{"formula": "Ta4Re", "sg": "No. 87", "xc": "DFT-PBEsol", "cell volume [Å³]": 169.5, "number of formula units Z": 2}